orthorhombic Ca3MoN4 (Pmn21) by r2SCAN → maximum thickness-shear-mode (TSM) coupling coefficient k² 26.9 %, highest transverse thin-film piezoelectric coefficient e31,f 1.70 C/m2, largest energy harvesting figure of merit e31,f²/ε 20.6 GPa